Simulation summary

| Formula | Symmetry | Method | Remark | Energy of mixing ΔE_mix (reference states: HgAl2 and CuAl2, both in space group Fm-3m) [meV/atom] |
|---|---|---|---|---|
| Al4HgCu | P4/mmm | DFT (LDA) | doubtful: it includes the strain energy of another functional's geometry | -3.01 |